Computed values

compound & space group & case & theory & remark & result \\
\hline
Li2UMoO6 & P1 & - & r2SCAN+U & - & maximum spin moment within an atomic sphere 1.05 μ_B \\
Pd$_{2}$InGa & P4/mmm, #123 & - & LAK & - & ΔH$_{f}$ -0.50 eV atom⁻¹ \\
Fr2NaInF6 & Fm-3m & - & r2SCAN meta-GGA & doubtful & directionally averaged hole effective mass (harmonic mean) 2.175 m_0 \\
Ba$_{3}$SrRhO$_{6}$ & R$\bar{3}$c, #167 & at 600 K & r2SCAN meta-GGA & - & cubic-to-harmonic force ratio in percent at classical thermal displacements 22; percentage contribution of four-phonon processes to the scattering of heat-carrying phonons 6; 100 × κ$_{C}$/(κ$_{P}$ + κ$_{C}$) 21 \\
Rb$_{2}$PtSb$_{2}$ & Cmcm, #63 & - & HSE06 hybrid DFT & - & theoretical minimum direct band gap 1.23 eV; theoretical band gap with SOC 1.12 eV; theoretical minimum direct band gap with spin-orbit coupling 1.15 eV \\
YInSe$_{2}$ & R3m, #160 & - & HISS & - & mean atomic volume 28.8 A^3/atom \\
Ba$_{3}$MnSn$_{2}$O$_{9}$ & P$\bar{3}$m1, #164 & at 600 K & r2SCAN+U & - & frequency below which phonons contribute 50% of κ$_{L}$ in 100 nm grains 80 cm^-1; frequency below which phonons contribute 90% of κ$_{L}$ in 100 nm grains 244 cm^-1 \\
Rb$_{9}$Sc$_{8}$O$_{16}$ & P$\bar{6}$m2, #187 & - & r2SCAN+rVV10 & - & mean atomic volume 15.3 A^3/atom \\
Mg$_{2}$MnAl$_{3}$S$_{8}$ & R$\bar{3}$m, #166 & - & r2SCAN meta-GGA & - & density of states at the Fermi level 0.14 per eV per atom \\
ZrTiS$_{6}$ & Pm, #6 & +1.8% shear strain between [010] and [001] & r2SCAN+D3(BJ)-ATM & - & E$_{strain}$ 0.371 meV/atom; shearing stress 0.328 GPa \\
GdHIBr & P6$_{3}$mc, #186 & - & HSE06 hybrid DFT & - & theoretical band-gap energy 4.12 eV \\
Pt$_{5}$Si & C2/m, #12 & - & r2SCAN meta-GGA & - & d$_{NN}$(Pt–Si) 2.38 Å; NN Pt–Pt separation 2.72 Å \\
cubic Si(100) covered by half-Heusler ZrCoBi(100), fit 2 & - & - & r2SCAN+rVV10 with HSE06 band edges & - & valence band offset E$_{v}$(film) − E$_{v}$(substrate) -0.164 eV; conduction band offset E$_{c}$(film) − E$_{c}$(substrate) 0.0154 eV \\
glassy O$_{0.5714}$In$_{0.1429}$Ga$_{0.1429}$Zn$_{0.1429}$ & - & $\mathrm{Tl_{In}}$, mean over sites & HSE06 hybrid DFT & this method missed its lab check; a learned potential made the glass; only 3 of 6 sites gave a value & vertical trap level above the valence band edge for q = +1 → 0 1.87 eV; unrelaxed charge transition level, energy below E$_{CBM}$, +1 → 0 in the +1 geometry 0.81 eV \\
Rb$_{2}$TlTb$_{3}$S$_{6}$ & C2/m, #12 & - & DFT (PBEsol) & - & lattice parameter along the a axis 6.957 Å; unit-cell parameter b 12.05 Å; c 7.832 Å; density ρ 5.531 g cm⁻³; ⟨d$_{NN}$⟩ 2.862 Å; β angle of the conventional unit cell 107.2 deg \\
SrGa$_{5}$ & I4/mmm, #139 & - & r2SCAN meta-GGA & - & unscreened free-carrier plasma energy ħω_p 4.95 eV; smallest eigenvalue of the unscreened plasma frequency tensor 1.46 eV; energy of the lowest plasmon mode 13.04 eV; −ε′/ε″ (633 nm) 0.06; solar absorptance of an opaque sample 37 %; T$_{lum}$ (film thickness 10 nm) 18 % \\
KPdF5 & C2/c & - & r2SCAN meta-GGA & - & d$_{NN}$(Pd–F) 1.90 Å; d$_{NN}$(K–F) 2.67 Å \\
Ca$_{3}$Mn$_{2}$Ge$_{3}$O$_{12}$ (calcium manganese germanium garnet) & I4$_{1}$/a, #88 & at 300 K & r2SCAN+U & - & a-axis phonon thermal conductivity κ$_{ph}$ 3.3 W/m·K; lattice thermal conductivity along the b axis 3.3 W/m·K; κ$_{L}$ along c 2.6 W/m·K \\
Li$_{2}$AgNbS$_{4}$ & Pmn2$_{1}$, #31 & - & r2SCAN meta-GGA & - & energy above the convex hull 9 meV/atom; cohesive energy of the solid 4.11 eV atom⁻¹; density ρ 3.19 g cm⁻³ \\
Ca$_{5}$As$_{4}$ & Cmce, #64 & - & r2SCAN+rVV10 & - & density of states effective mass for electrons 4.5 m_0; effective density of states for electrons at T = 300 K 2.4e+20 cm^-3; energy offset of the second conduction band from the first 0.00 eV; effective mass (holes) 0.67 m_0; hole DOS mass m$_{dh}$ 0.85 m_0; N$_{v}$ at 300 K 2e+19 cm^-3 \\
BaZnAl$_{3}$ & I4mm, #107 & - & DFT-LDA & - & ΔH$_{f}$ -0.30 eV atom⁻¹ \\
BaAu & Pnma, #62 & - & r2SCAN meta-GGA & - & interband part of Im ε(ω) at a photon energy of 3 eV 5.5; interband part of Im ε(ω) at a photon energy of 5 eV 5.3 \\
LaAu$_{2}$Ge$_{2}$ & I4/mmm, #139 & - & r2SCAN meta-GGA & - & asymmetry parameter η of the La EFG tensor 0.00; main component V$_{zz}$ of the EFG tensor at Ge 4.46 ×10²¹ V/m²; asymmetry parameter η of the Ge EFG tensor 0.00 \\
chalcopyrite AgAlS2 & - & Sm on Ag's site & r2SCAN with HSE06 band edges & - & ZPL (h⁺ capture at q = +1) 2.20 eV; structural relaxation energy after a defect of charge +1 captures a hole 0.36 eV; mean phonon energy E$_{ph}$ for capture of a hole by the +1 charge state 28 meV; crossing-point barrier for nonradiative multiphonon hole capture by the center in charge state +1 2.33 eV; E$_{em}$ (radiative h⁺ capture, initial charge +1) 1.84 eV; spectral width of the emission at T = 300 K (h⁺ capture, initial q = +1) 0.34 eV \\
C2/m Ni3Sn4(001) on P4/nmm ThOS(001) & - & - & r2SCAN+rVV10 & this method failed a lab check: work of separation & work of separation 0.848 J/m^2 \\
Rb2PtAs2 & Cmcm & - & r2SCAN+rVV10 & - & mean Bader charge on rubidium atoms 0.76 e; mean Bader charge on platinum atoms -0.55 e; mean Bader charge on arsenic atoms -0.49 e \\
Cd$_{4}$Se$_{3}$S (230) & Pmn2$_{1}$, #31 & - & r2SCAN meta-GGA & - & surface formation energy 0.35 J/m^2 \\
GeV$_{3}$O$_{9}$ & Cc, #9 & - & r2SCAN+U & - & magnetic moment per atom 0.08 μ_B/atom \\
NaSrFeF$_{6}$ & P2$_{1}$2$_{1}$2$_{1}$, #19 & - & HSE06 hybrid DFT & - & theoretical minimum direct band gap 6.33 eV \\
CaLa2Pd4Ge3 & P-4m2 & - & r2SCAN meta-GGA & - & interband part of Im ε(ω) at a photon energy of 0.5 eV 58; interband part of Im ε(ω) at a photon energy of 0.75 eV 40; interband part of Im ε(ω) at a photon energy of 1 eV 27; interband part of Im ε(ω) at a photon energy of 1.25 eV 20; interband part of Im ε(ω) at a photon energy of 1.5 eV 17; interband part of Im ε(ω) at a photon energy of 2 eV 11 \\
Ga6PAs5 & Pm & Bi substituting for As (site 3 of 5), 1 in 10 & HSE06 hybrid DFT & - & theoretical largest eigenvalue gap in the neighborhood of the Fermi level 1.017 eV; theoretical E$_{gap}$ (HOMO-LUMO) 1.017 eV \\
Y$_{6}$PdSe$_{5}$ & C2/m, #12 & - & r2SCAN meta-GGA & - & modulus of elasticity in shear 43.5 GPa; elastic modulus 109 GPa; negative ratio of transverse to axial strain 0.25; density ρ 5.92 g cm⁻³; bulk modulus of elasticity 72.2 GPa; elastic anisotropy index Aᵁ 0.80 \\